| crystal | symmetry | method | result |
|---|---|---|---|
| Ta3WC2N2 | Pmm2 | PBEsol | unit cell volume (8 atoms) 85.64 Å³ |
| Sn2W2S3Se5 | P3m1 | rev-vdW-DF2 | unit cell volume 266.7 Å³; number of formula units Z 1 |
| Hf2TiNb3N6 | P3m1 | PET-OMAD-S (machine-learned potential) | unit cell volume 127.2 Å³; number of atoms in the cell 12 |
| LaYIrO5 | C2/m | r2SCAN | unit cell volume 920.3 Å³; number of formula units Z 8 |
| Cu3Ni2AgIn2 | R3m | BEEF-vdW | unit cell volume (hexagonal axes, 24 atoms) 362.3 Å³ |
| HfO2 | Pbca | r2SCAN | unit cell volume 553.9 Å³; number of atoms in the cell 48 |
| La2Pt8NiPd | P-6m2 | PBEsol | unit cell volume 213.7 Å³; number of atoms in the cell 12; volume per atom 17.81 Å³ |
| rock salt ScP | Fm-3m | LDA | unit cell volume (Z = 4) 140.7 Å³ |
| CsNiSnF7 | Cmcm | PBE+U | unit cell volume (40 atoms) 621.6 Å³ |
| La2Rh7 | R-3m | r2SCAN | unit cell volume (hexagonal axes, 54 atoms) 961.7 Å³ |
| Ba2IrPt3Ge4 | P-4m2 | r2SCAN | unit cell volume (Z = 1) 206.7 Å³; volume per atom 20.67 Å³ |
| ZrO2 | Pnma | r2SCAN+rVV10 | unit cell volume (Z = 4) 142.0 Å³; volume per atom 11.83 Å³ |
| TiAsCl | P3m1 | LDA | unit cell volume (3 atoms) 58.51 Å³ |
| VMoSi3Ge | Cm | r2SCAN+SOC | unit cell volume (Z = 2) 161.1 Å³; volume per atom 13.43 Å³ |
| ilmenite KSbO3 | - | r2SCAN | unit cell volume (hexagonal axes) 461.8 Å³; number of atoms in the cell 30; volume per atom 15.39 Å³ |
| ZnCd3Te4 | P-43m | LDA | unit cell volume 252.1 Å³; number of formula units Z 1 |
| Pb2SnSTe2 | I4/mmm | r2SCAN | unit cell volume (12 atoms) 381.5 Å³ |
| Ra3Ba5Pb4 | P-3m1 | r2SCAN+rVV10 | unit cell volume 518.6 Å³; number of formula units Z 1 |
| C | Fd-3m | PBEsol | unit cell volume 44.78 Å³; number of atoms in the cell 8 |
| ScAg4Al | F-43m | PBEsol | unit cell volume 433.9 Å³; number of atoms in the cell 24 |
| HgInPTe | R3m | r2SCAN | unit cell volume (hexagonal axes) 361.1 Å³; number of formula units Z 3; volume per atom 30.09 Å³ |
| PtCuSi | Pnma | r2SCAN | unit cell volume (12 atoms) 172.2 Å³ |
| Li3SbS4 | Pmn21 | PET-OMAD-S (machine-learned potential) | unit cell volume (16 atoms) 343.5 Å³ |
| Hg2ZnSSe2 | Cmc21 | Stillinger-Weber (force field) | unit cell volume (24 atoms) 604.7 Å³ |
| Si2O3(OH)2·2H2O | Cc | r2SCAN+rVV10 | unit cell volume 699.6 Å³; number of formula units Z 4; volume per atom 11.66 Å³ |
| PdIn | Pm-3m | PBE | unit cell volume (Z = 1) 36.12 Å³; volume per atom 18.06 Å³ |
| CuB5S4 | I-4 | PBE | unit cell volume (20 atoms) 235.8 Å³ |
| Rb3BaH5 | P-3m1 | r2SCAN | unit cell volume (Z = 2) 437.6 Å³ |
| NaIn2 | F-43m | r2SCAN | unit cell volume (12 atoms) 343.4 Å³ |
| Mg2Si | P4/nmm | r2SCAN | unit cell volume (Z = 2) 119.6 Å³; volume per atom 19.93 Å³ |
| MnO | C2/m | r2SCAN | unit cell volume 98.96 Å³; number of atoms in the cell 8; volume per atom 12.37 Å³ |
| SrCdTi2N4 | P4mm | PBEsol | unit cell volume (Z = 1) 108.3 Å³ |